DFT results

At the r2SCAN+rVV10 with dielectric-dependent hybrid r2SCAN band edges level, a cubic Ge(100)/tetragonal ZnSnAs2(100) heterostructure, lattice match 3 (remark: this method missed its lab check) shows a hole barrier from Ge into ZnSnAs2 of 0.18 eV and an electron barrier from ZnSnAs2 into Ge of 0.17 eV.
At the r2SCAN+rVV10 with HSE06 band edges level, C2/m HgCdO2(100) on P42/mnm SnO2(110) shows a hole barrier from HgCdO2 into SnO2 of 1.92 eV and an electron barrier from SnO2 into HgCdO2 of 0.914 eV.
At the r2SCAN+rVV10 with HSE06 band edges level, P3221 SiO2(10-10) on P21/c Sr2B2O5(101) shows a hole barrier from SiO2 into Sr2B2O5 of -1.26 eV and an electron barrier from Sr2B2O5 into SiO2 of 0.436 eV.
At the r2SCAN+rVV10 with HSE06 band edges level, a tetragonal AlGaAs2(112) [zincblende (110)]/hexagonal MoS2(0001) heterostructure shows a hole barrier from AlGaAs2 into MoS2 of 0.218 eV and an electron barrier from MoS2 into AlGaAs2 of 0.522 eV.
At the r2SCAN+rVV10 with HSE06 band edges level, a cubic ZnS(110)/orthorhombic YAlO3(001) heterostructure shows a hole barrier from ZnS into YAlO3 of 1.79 eV and an electron barrier from YAlO3 into ZnS of -2.16 eV.
According to r2SCAN+rVV10 with HSE06 band edges, an orthorhombic perovskite YScO3(110)/tetragonal La2Pd2O5(110) heterostructure has a hole barrier from YScO3 into La2Pd2O5 of -2.37 eV and an electron barrier from La2Pd2O5 into YScO3 of 1.08 eV.
At the r2SCAN+rVV10 with HSE06 band edges level, a monoclinic NiWO4(120)/rhombohedral Al2O3(01-12) heterostructure, lattice match 2 shows a hole barrier from NiWO4 into Al2O3 of 1.27 eV and an electron barrier from Al2O3 into NiWO4 of -3.04 eV.
According to r2SCAN+rVV10 with HSE06 band edges, a cubic BP(110)/rhombohedral GaBO3(10-11) heterostructure has a hole barrier from BP into GaBO3 of 3.60 eV and an electron barrier from GaBO3 into BP of -0.75 eV.
According to r2SCAN+rVV10 with HSE06 band edges, a rhombohedral AlF3(10-14)/rhombohedral KLuS2(10-14) heterostructure has a hole barrier from AlF3 into KLuS2 of -6.28 eV and an electron barrier from KLuS2 into AlF3 of 1.18 eV.
At the r2SCAN+rVV10 with HSE06 band edges level, F-43m CuI(110) on I-42d CuAlTe2(110), fit 2 (remark: this method missed its lab check) shows a hole barrier from CuI into CuAlTe2 of -0.09 eV and an electron barrier from CuAlTe2 into CuI of 0.36 eV.
According to r2SCAN+rVV10 with HSE06 band edges, an orthorhombic FeP2(010)/orthorhombic Si2N2O(110) heterostructure has a hole barrier from FeP2 into Si2N2O of 1.37 eV and an electron barrier from Si2N2O into FeP2 of -3.67 eV.
At the r2SCAN+rVV10 with HSE06 band edges level, a K2NiF4-type Ba2ZrS4(101)/rhombohedral SnSb2Te4(0001) heterostructure shows a hole barrier from Ba2ZrS4 into SnSb2Te4 of -0.79 eV and an electron barrier from SnSb2Te4 into Ba2ZrS4 of 0.35 eV.
At the r2SCAN+rVV10 with HSE06 band edges level, an orthorhombic PbO(100)/trigonal SiO2(10-10) heterostructure shows a hole barrier from PbO into SiO2 of 1.70 eV and an electron barrier from SiO2 into PbO of -3.26 eV.
At the r2SCAN+rVV10 with HSE06 band edges level, a trigonal Li2ZrF6(10-10)/rhombohedral Al2O3(01-12) heterostructure shows a hole barrier from Li2ZrF6 into Al2O3 of -3.70 eV and an electron barrier from Al2O3 into Li2ZrF6 of -2.92 eV.
According to r2SCAN+rVV10 with HSE06 band edges, a tetragonal AlInP2(100) [zincblende (110)]/hexagonal InN(11-20) heterostructure has a hole barrier from AlInP2 into InN of 0.991 eV and an electron barrier from InN into AlInP2 of 2.49 eV.
At the r2SCAN+rVV10 with HSE06 band edges level, Pnma MoO3(100) on Pnma Na2S5(011) shows a hole barrier from MoO3 into Na2S5 of -2.29 eV and an electron barrier from Na2S5 into MoO3 of -1.87 eV.
At the r2SCAN+rVV10 with HSE06 band edges level, a monoclinic HfSe3(101)/tetragonal PdSe(001) heterostructure shows a hole barrier from HfSe3 into PdSe of 0.232 eV and an electron barrier from PdSe into HfSe3 of 0.151 eV.
According to r2SCAN+rVV10 with HSE06 band edges, a hexagonal AlN(10-10)/triclinic Te3SeO8(001) heterostructure has a hole barrier from AlN into Te3SeO8 of 1.08 eV and an electron barrier from Te3SeO8 into AlN of 2.81 eV.
According to r2SCAN+rVV10 with HSE06 band edges, R-3m CdCN2(01-12) on R-3m RbNdS2(10-14) (remark: 4f levels left out) has a hole barrier from CdCN2 into RbNdS2 of 0.19 eV and an electron barrier from RbNdS2 into CdCN2 of 0.71 eV.
At the r2SCAN+rVV10 with HSE06 band edges level, a tetragonal GeO2(101)/hexagonal BN(0001) heterostructure shows a hole barrier from GeO2 into BN of -2.16 eV and an electron barrier from BN into GeO2 of -3.92 eV.
At the r2SCAN+rVV10 with HSE06 band edges level, a monoclinic La2Si2O7(011)/TiO2(112) (I41/amd) heterostructure, lattice match 2 shows a hole barrier from La2Si2O7 into TiO2 of 0.458 eV and an electron barrier from TiO2 into La2Si2O7 of 3.81 eV.
At the r2SCAN+rVV10 with HSE06 band edges level, a triclinic Te3SeO8(001)/tetragonal CuInSe2(110) heterostructure shows a hole barrier from Te3SeO8 into CuInSe2 of -2.45 eV and an electron barrier from CuInSe2 into Te3SeO8 of 0.729 eV.
According to r2SCAN+rVV10 with HSE06 band edges, Fm-3m SrO(100) on P-3m1 Tm2O2S(01-11) (remark: 4f levels left out) has a hole barrier from SrO into Tm2O2S of -0.407 eV and an electron barrier from Tm2O2S into SrO of 0.236 eV.
According to r2SCAN+rVV10, a cubic ZnSe(110)/cubic CuBr(110) heterostructure (remark: not checked against measurements) has a hole barrier from ZnSe into CuBr of -1.02 eV and an electron barrier from CuBr into ZnSe of -0.11 eV.
At the r2SCAN+rVV10 with HSE06 band edges level, R-3c Ga2O3(0001) on Pnma LaAsTe(100) shows a hole barrier from Ga2O3 into LaAsTe of -4.33 eV and an electron barrier from LaAsTe into Ga2O3 of -0.15 eV.
According to r2SCAN+rVV10 with HSE06 band edges, P63mc InN(0001)A on R-3m GaGeTe(0001) has a hole barrier from InN into GaGeTe of -1.39 eV and an electron barrier from GaGeTe into InN of -1.51 eV.
At the r2SCAN+rVV10 with HSE06 band edges level, P-3m1 HfS2(0001) on R-3 CaSnO3(0001) shows a hole barrier from HfS2 into CaSnO3 of -0.52 eV and an electron barrier from CaSnO3 into HfS2 of -3.48 eV.
According to r2SCAN+rVV10, a cubic GaP(111)A/cubic GaAs(111)B heterostructure, lattice match 4 (remark: not checked against measurements) has a hole barrier from GaP into GaAs of -0.44 eV and an electron barrier from GaAs into GaP of 0.41 eV.
According to r2SCAN+rVV10 with HSE06 band edges, a tetragonal InGaP2(100) [zincblende (110)]/tetragonal Si3Ge(112) [diamond structure (110)] heterostructure, lattice match 2 (remark: not checked against measurements) has a hole barrier from InGaP2 into Si3Ge of -0.45 eV and an electron barrier from Si3Ge into InGaP2 of 0.50 eV.
At the r2SCAN+rVV10 with HSE06 band edges level, an orthorhombic PdSe2(001)/chalcopyrite MgGeP2(001) heterostructure shows a hole barrier from PdSe2 into MgGeP2 of 0.823 eV.
According to HSE06, a tetragonal ZnGeP2(110)/cubic AlP(110) heterostructure (remark: not checked against measurements) has a hole barrier from ZnGeP2 into AlP of 0.66 eV and an electron barrier from AlP into ZnGeP2 of 0.26 eV.
At the r2SCAN+rVV10 with HSE06 band edges level, a tetragonal GeO2(110)/tetragonal InGaAs2(100) [zincblende (110)] heterostructure shows a hole barrier from GeO2 into InGaAs2 of -2.98 eV and an electron barrier from InGaAs2 into GeO2 of 0.213 eV.